Simulation summary

P-type conduction in Ba2ZnBiP (P2_1/m) was studied in HSE06 + spin-orbit coupling, where its Seebeck coefficient at 600 K (doping 1e+18 per cm³) equals 438 μV/K, its Seebeck coefficient at 600 K (doping 1e+19 per cm³) equals 255 μV/K and its Seebeck coefficient at 600 K (doping 1e+20 per cm³) equals 110 μV/K.